Al₂Ga₃In₃Mg₈N₁₆Sr₄ (#6) by Meep, on r2SCAN with the gap of HSE06 (remark: a lower bound) → wire-grid extinction ratio at 193 nm 64.4 dB